First-principles data

Fe3Mn2As4 (P42/m, no. 84) by r2SCAN => largest local moment 3.18 μB, saturation magnetisation μ_0M_s 0.00 T, magnitude of the spin polarization at the Fermi level 0.00 %, energy by which FM order is favored over the best competing order -42.2 meV per magnetic atom